First-principles data

Within r2SCAN, SiO2 (Cc, No. 9) is found to have a powder d of 0.27 pm/V, a largest d with pump and harmonic polarised alike of 0.45 pm/V and a Miller ratio of 0.178 pm/V.